DFT results

Ni4Nb5As4 (No. 87) / r²SCAN / volume of the unit cell: 376.5 Å³ / number of atoms in the cell: 26
TaSi2 (No. 191) / GGA-PBEsol / cell volume (Z = 1): 43.30 Å³ / volume per atom: 14.43 Å³